Simulation summary

According to HSEsol, MgZnTe2 in I-42d has a cell volume (16 atoms) of 487.2 Å³. At the r²SCAN+rVV10 level, rock-salt CsH in Fm-3m shows a unit-cell volume of 248.3 Å³, a number of formula units Z of 4 and a volume per atom of 31.04 Å³. At the PET-OMat-S (machine-learned potential) level, trigonal Lu2S2Te in P-3m1 shows a unit cell volume (5 atoms) of 126.6 Å³. According to OFR2, monoclinic Ba2Zr3O8 in C2/m has a unit cell volume (26 atoms) of 424.8 Å³. At the r²SCAN+rVV10 level, Cs2CuI2Cl4 in I4/mmm shows a cell volume V of 577.1 Å³ and a number of formula units Z of 2. At the PBEsol level, PtCu6 in R-3 shows a unit-cell volume (hexagonal axes) of 250.6 Å³ and a number of atoms in the cell of 21. At the r²SCAN level, KBe4P3 in P-43m shows a cell volume V of 140.2 Å³, a number of formula units Z of 1 and a volume per atom of 17.53 Å³. At the LDA level, tetragonal LaOs2Ge2 in I4/mmm shows a volume of the unit cell of 180.4 Å³ and a number of formula units Z of 2. At the r²SCAN level, monoclinic Zn3SnMo4O16 in Cm shows a cell volume V (48 atoms) of 684.0 Å³. According to r²SCAN, tetragonal PrMgSn in I4/mmm has a unit cell volume (Z = 4) of 334.7 Å³. According to LDA, 2H-WTe2 has a cell volume V of 145.7 Å³, a number of formula units Z of 2 and a volume per atom of 24.29 Å³. At the r²SCAN level, hexagonal NaCa2Pd3As3 in P-6m2 shows a cell volume of 188.5 Å³ and a number of atoms in the cell of 9. According to r²SCAN, hexagonal LuNi4B in P6/mmm has a unit-cell volume (12 atoms) of 141.8 Å³ and a volume per atom of 11.82 Å³. According to r²SCAN, AlBO3 in P21/c has a unit-cell volume (Z = 8) of 308.8 Å³. According to r²SCAN+rVV10, Pt3CuGe4 in Pm has a volume of the conventional unit cell of 127.5 Å³ and a number of formula units Z of 1. According to PBEsol, MgHfZnCd in Amm2 has a unit cell volume (Z = 4) of 299.8 Å³. According to HSE06, orthorhombic Li3NbS2Se2 in Cmm2 has a cell volume V of 472.0 Å³, a number of formula units Z of 2 and a volume per atom of 29.50 Å³. According to PBE, LiSrInP2 in P21/c has a cell volume V of 467.6 Å³ and a number of formula units Z of 4. According to PET-OMat-S (machine-learned potential), rhombohedral LaNdH6 in R-3m has a volume of the conventional unit cell (hexagonal axes, Z = 3) of 249.3 Å³. According to r²SCAN, Mn3IrAl in P212121 has a cell volume of 293.6 Å³, a number of formula units Z of 4 and a volume per atom of 14.68 Å³. According to r²SCAN, orthorhombic Ir2ZnGa in Cmmm has a conventional cell volume (8 atoms) of 109.0 Å³. According to LC-ωPBE, triclinic NaAgI6 in P-1 (remark: doubtful: it relaxed to a cell whose proportions differ from the given one's by over 8%) has a unit cell volume (8 atoms) of 386.0 Å³. At the BEEF-vdW level, monoclinic TiZr2S2Se4 in C2/m shows a unit cell volume (18 atoms) of 462.2 Å³. According to PBEsol, tetragonal InNaO in P4/mmm has a unit cell volume of 49.77 Å³, a number of formula units Z of 1 and a volume per atom of 16.59 Å³. According to LDA, monoclinic Sn4GeSe10 in C2/m has a unit cell volume of 719.3 Å³, a number of formula units Z of 2 and a volume per atom of 23.98 Å³. At the r²SCAN level, RaSnWO6 in P41 shows a unit cell volume of 536.8 Å³ and a number of formula units Z of 4. At the PBEsol level, InAlN2 in P3m1 shows a unit cell volume of 51.61 Å³, a number of atoms in the cell of 4 and a volume per atom of 12.90 Å³. At the PBEsol level, hexagonal Y2Ni2Te in P-6m2 shows a volume of the conventional unit cell (5 atoms) of 107.3 Å³. According to HSE06, monoclinic Hf3ZrS8 in P2/m has a unit cell volume of 265.1 Å³ and a number of formula units Z of 1. According to r²SCAN+U+rVV10, triclinic CuTiF6 in P-1 has a unit cell volume of 96.16 Å³, a number of formula units Z of 1 and a volume per atom of 12.02 Å³. At the r²SCAN level, G-La2Si2O7 in P21/c shows a unit cell volume of 631.4 Å³, a number of formula units Z of 4 and a volume per atom of 14.35 Å³. According to r²SCAN, U2Ga3Al in P63/mmc has a unit-cell volume of 229.2 Å³ and a number of formula units Z of 2.